{"formula": "lanthanum bromide (La2Br5)", "sg": "P2_1/m, monoclinic", "case": "at a temperature of 300 K", "xc": "r2SCAN+rVV10", "lattice thermal conductivity [W/(m K)]": 1.4, "isotopically pure lattice thermal conductivity [W/(m K)]": 1.4, "lattice thermal conductivity in 100 nm grains [W/(m K)]": 1.0, "lattice thermal diffusivity [mm²/s]": 1.1, "isochoric heat capacity [MJ/(m³ K)]": 1.26, "heat capacity weighted anharmonic linewidth percent of frequency": 1.9}